Computed values

Calculations on hexagonal ordered Cs0.5Rb0.5Br [P-6m2] with TASK yield a calculated Eg of 7.20 eV.
With DFT-HSE06, we obtain for monoclinic K2SnBr6 [P2_1/c] a calculated Eg of 2.82 eV.
With r2SCAN+rVV10, we obtain for cubic MgTe [Fm-3m] a mean Mg Bader volume of 6.8 Å³ and a mean Te Bader volume of 45.2 Å³.
With DFT-PBEsol, we obtain for trigonal Rb2ReF6 [P-3m1] a shear modulus (VRH average) of 12.97 GPa, a modulus of elasticity (Hill average) of 33.45 GPa, a C11 of 47.08 GPa, a C12 of 18.11 GPa, a C13 of 17.06 GPa and a C33 of 40.06 GPa.
With DFT-r2SCAN, we obtain for the (110) surface plane of monoclinic AgInW2O8 [P2/c] (outermost layer O, subsurface O, WO, In and O, from the bulk band edges) a valence band maximum below the vacuum level of 7.17 eV.
With DFT-r2SCAN, we obtain for rhombohedral InGa5Al2Sb8 [R3m] a lowest optical-branch frequency at the BZ center (negative for an imaginary mode) of 23.34 cm^-1, a directionally averaged lattice thermal conductivity κL at 300 K of 17.11 W/m·K, a lattice contribution to the thermal conductivity normal to the c axis at 300 K of 19.87 W/m·K, a phonon thermal conductivity along the c-axis at 300 K of 11.60 W/m·K and a direction-averaged lattice contribution to the thermal conductivity at 300 K with every element isotopically pure of 17.39 W/m·K.
With r2SCAN+rVV10, we obtain for cubic Cu3VS4(110) with a L21 Co2FeSi(110) overlayer a shortest interfacial contact distance of 2.26 Å and an interface dipole Δ of 0.95 eV.
Calculations on Cs2RbEuF6 [P21/c] with DFT-r2SCAN yield a mean Bader charge on cesium atoms of 0.92 e, a mean Bader charge on rubidium atoms of 0.90 e, a mean Bader charge on europium atoms of 2.25 e and a mean Bader charge on fluorine atoms of -0.83 e.
Calculations on triclinic FeB2O4 [P-1] with r2SCAN+U yield a TN of 34 K, a T_ord (mean field) of 92 K, a Curie-Weiss temperature θCW of -65 K, a bandwidth of the spin-wave dispersion of 13 meV, a speed of the fastest magnons of 3.5 km/s and a smallest spin wave velocity of 1.3 km/s.
Calculations on rhombohedral ordered Cd0.75Zn0.25Te [R3m] with DFT-PBEsol (remark: without LO-TO splitting) yield an ω_max(Γ) of 182 cm^-1.
With DFT-HSE06, we obtain for Rh2Te [Pnma] a calculated Eg of 0.00 eV. Measurements on Rh2Te (phase not stated) find a band gap of 0 eV (a metal, no gap).
Calculations on electron carriers in tetragonal Ca5Ge3 [I4/mcm] with HSE06+SOC yield a peak thermoelectric power factor per relaxation time at 300 K of 2.0 ×10¹⁰ W/(m K² s), a peak thermoelectric power factor per relaxation time at 600 K of 7.2 ×10¹⁰ W/(m K² s) and a peak thermoelectric power factor per relaxation time at 900 K of 14 ×10¹⁰ W/(m K² s).
Calculations on MnCoGe [Ima2] with DFT-r2SCAN (remark: metallic, and in good metals electrons carry most of the heat) yield a Pugh's ratio B/G of 2.15, a P-wave velocity VP of 5.48 km/s, a transverse wave speed cT of 2.94 km/s, an average sound velocity of 3.28 km/s, a ΘD of 416 K and a minimal lattice thermal conductivity (k_min) of 1.1 W/m·K.
With DFT-r2SCAN, we obtain for monoclinic TaPt8Al2 [C2/m] a nearest-neighbour Pt–Al distance of 2.55 Å and a nearest-neighbour Ta–Pt distance of 2.69 Å.
With DFT-HSE06, we obtain for monoclinic Pb2Sn2TeSSe2 [Pm] an atomic volume of 29.8 Å³ per atom.
With r2SCAN+U shifted to the HSE06 gap, we obtain for rhombohedral CrTiV2O6 [R3] a calculated absorption threshold measured from the band-gap energy of 0.21 eV, a direct absorption onset at α = 10 μm⁻¹ of 1.65 eV, a direct contribution to the absorption coefficient at 589 nm of 6.1 per μm and a theoretical maximum power conversion efficiency of a 0.5 μm thick solar cell from direct absorption of 25.2 %.
Calculations on a Te vacancy defect in monoclinic Cu2CdGeTeS3 [Cm] (in the growth that favours it most) with r2SCAN with HSE06 band edges (remark: further charges may be stable) yield a defect formation energy of the 0 charge state for EF at the valence band edge of 1.35 eV.
With DFT-r2SCAN, we obtain for cubic HfRhPdZn [F-43m] a 450 nm reflectance of 42 %, a 550 nm reflectance of 33 %, a 633 nm reflectance of 46 % and a 650 nm reflectance of 49 %.
Calculations on cubic Na3PoF [Pm-3m] with DFT-r2SCAN yield a convex hull distance ΔE_hull of 4 meV/atom, a cohesive energy of the solid of 3.02 eV/atom, a ρ of 4.61 g cm⁻³ and a heat of formation with spin-orbit effects included of -1.714 eV/atom.
Calculations on orthorhombic CuAsSe [Pnma] with DFT-PBEsol (remark: without LO-TO splitting) yield an ω_max(Γ) of 264 cm^-1.
With DFT-r2SCAN, we obtain for cubic Cs2RbYF6 [Fm-3m] a F 2p electron count per atom (filled states) of 5.7 and a F 2p-band center vs. VBM (occupied states) of -0.52 eV.
Calculations on Nb4BC2 [Cmcm] with DFT-r2SCAN yield an Im ε_inter at ħω = 3 eV of 15 and an Im ε_inter at ħω = 5 eV of 13.
Calculations on triclinic AgAl7 [P-1] with DFT-r2SCAN yield an Im ε_inter at ħω = 3 eV of 9.8 and an Im ε_inter at ħω = 5 eV of 2.0.
Calculations on orthorhombic FrCsRb2Pt2H4 [Amm2] with DFT-r2SCAN yield a highest zone-center phonon frequency of the computed cell of 1988 cm^-1 and a mixing energy relative to Fr3CsPt2H4 and CsRb3Pt2H4 in the Amm2 structure of 3.666 meV/atom.